| crystal | space group | case | theory | remark | result |
|---|---|---|---|---|---|
| yttrium niobium oxide YNbO₄ | F4̄3m, #216 | - | r2SCAN+D3(BJ)-ATM | - | wavenumber of the lowest-lying optical phonon at the Brillouin zone centre (negative if imaginary) 38.17 cm⁻¹; ε∞ (isotropic average) 2.226; static refractive index n(0) averaged over directions 1.492; ne − no 0.000 |
| Mo₂U₄Na₃CsO₂₀ | P1̄, #2 | - | r²SCAN | - | Mo–O nearest-neighbor distance 1.71 Å; U–O nearest-neighbor distance 1.81 Å; Na–O nearest-neighbor distance 2.32 Å; Cs–O nearest-neighbor distance 2.95 Å |
| chalcopyrite AlCuSe₂ | I4̄2d, #122 | carriers: holes | a model fitted to full electron-phonon transport (PBEsol, on bands fitted to HSE06's, with spin-orbit coupling) | - | optimal orientation-averaged p-type S²σ from a model fitted to full e-ph matrix elements 11 μW/(cm K²) |
| Mn₂Ga₅ intermetallic | P4/mbm, #127 | at T = 600 K | r²SCAN | - | cutoff frequency for 50% of the phonon heat transport 98 cm⁻¹; cutoff frequency for 90% of the phonon heat transport 172 cm⁻¹ |
| Zn5S3Se2 | Cm | - | BLYP | - | volume per atom 23.2 Å3/atom |
| Sb₂Se₂Te | R3m, #160 | uniaxially strained by +2.4% along [11̄00], zero transverse strain | SevenNet-l3i5+D3(BJ) (machine-learned potential) | without LO-TO splitting | highest-frequency Γ mode without LO–TO splitting 184 cm⁻¹ |
| Ni₃In₂Sn intermetallic | P6/mmm, #191 | - | r²SCAN | - | bulk modulus K 122 GPa |
| Cs3ThU2O9 | P3m1 | - | HSE06 | - | max. abs. magnetic moment per U atom (within atomic spheres) 0.89 Bohr magnetons |
| LaYNiPt | Amm2 | - | r²SCAN | - | computed energy gap including spin-orbit interaction 0.00 eV |
| magnesium nickel platinum oxide Mg₃Ni₃PtO₈ | R3̄m, #166 | - | r2SCAN+U and HSE06 | - | highest infrared-active longitudinal optical mode frequency 668 cm⁻¹ |
| ScLi₂IO₆ | R3, #146 | Oᵢ center | r2SCAN with HSE06 band edges | - | (+/2+) level relative to the valence band maximum 1.32 eV; (+/2+) level's depth below the conduction band minimum 3.34 eV; (0/+) level relative to the valence band maximum 1.50 eV; (0/+) level's depth below the conduction band minimum 3.17 eV; (2-/0) level relative to the valence band maximum 3.49 eV; (2-/0) level's depth below the conduction band minimum 1.17 eV |
| C₇H₇NO₃S | P1̄, #2 | - | PET-MAD-S 1.6+D3(BJ) (machine-learned potential) | - | wavenumber of the lowest-lying optical phonon at the Brillouin zone centre (negative if imaginary) 42.51 cm⁻¹ |
| 2H-TaSe2 | P63/mmc | - | r2SCAN+rVV10 | - | largest spin magnetic moment in an atom-centered sphere 0.39 Bohr magnetons |
| Y₂Zn₅Ga₃ intermetallic | P4̄m2, #115 | - | r²SCAN | - | volume per atom 17.9 Å3/atom |
| Nb₁₁Mo intermetallic | Immm, #71 | cell parameters taken from V₁₁Mo | r²SCAN | - | density of states within about 0.4 eV of the Fermi energy 0.853 states/eV per atom |
| thallium neodymium dysprosium telluride Tl₃NdDy₂Te₆ | C2/m, #12 | - | r2SCAN+rVV10 | - | average net Bader charge per Tl atom 0.50 e; average net Bader charge per Nd atom 1.75 e; average net Bader charge per Dy atom 1.77 e; average net Bader charge per Te atom -1.13 e |
| La2AuAs2O | C2/m | - | HSE06+SOC | - | intrinsic conductivity normalised by the scattering time τ along the axis of highest σ at 300 K 0.021 ×10¹⁸ per Ω m s; intrinsic conductivity normalised by the scattering time τ along the axis of highest σ at 600 K 0.71 ×10¹⁸ per Ω m s; intrinsic conductivity normalised by the scattering time τ along the axis of highest σ at 900 K 2.7 ×10¹⁸ per Ω m s; undoped σ/τ along the second-best conducting axis at 300 K 0.011 ×10¹⁸ per Ω m s; undoped σ/τ along the second-best conducting axis at 600 K 0.52 ×10¹⁸ per Ω m s; undoped σ/τ along the second-best conducting axis at 900 K 2.5 ×10¹⁸ per Ω m s |
| Sc₅Al intermetallic | Cm, #8 | - | r²SCAN | - | magnetic polarization J 0.15 T; degree of spin polarisation at the Fermi energy -4 % |
| KAsP₂O₈ | P3̄, #147 | - | r²SCAN | - | distance to the convex hull 0.0 meV per atom; crystal binding energy relative to isolated atoms 4.82 eV/atom; density 3.22 g/cm^3 |
| WMo2Se3Te3 | Cm | sheet, 1 layer | r2SCAN+D3(BJ) | - | enthalpy of formation -0.36 eV/atom |
| Mg₃Ga₂Sn₂ intermetallic | C2/m, #12 | - | r²SCAN | - | nearest-neighbour spacing d(Ga–Ga) 2.62 Å; Ga–Sn nearest-neighbor distance 2.76 Å; Mg–Sn nearest-neighbor distance 2.87 Å; Mg–Ga nearest-neighbor distance 2.92 Å |
| Y₄GeSbTe₂ | P2/m, #10 | - | r2SCAN+rVV10 | - | Re εr at 633 nm wavelength 8.5; optical dielectric constant (imaginary part, 633 nm) 10 |
| half-Heusler PdYSb | - | Hᵢ center, Δμ at the growth limit of lowest defect ΔHf | r2SCAN with HSE06 band edges | - | E_form (EF at midgap) 1.54 eV |
| Zr2InN | P63/mmc | (10-10) surface, ending in half a plane of N over Zr2In | r²SCAN | - | surface formation energy 1.75 J/m² |